{"compound": "hafnium molybdenum zirconium selenide (HfMoZr2Se8)", "space_group": "C2/m", "method": "rev-vdW-DF2", "unit-cell volume [Å³]": 561.9, "number of formula units Z": 2}
{"compound": "barium tin arsenide (BaSnAs)", "space_group": "P2_1/m", "method": "HISS", "volume of the unit cell [Å³]": 194.7, "number of atoms in the cell": 6}